DFT results

Task: estimate the r2SCAN+U result for ZnAl2VO6 (space group C2/c).
Answer: E_hull 104 meV atom⁻¹ and mass density 4.07 g/cm³